First-principles data

We ran HSE on CdS4Te2Zn5 (Cm) and found that its avg. NN distance at the Cd site (4 neighbors) is 2.547 Å.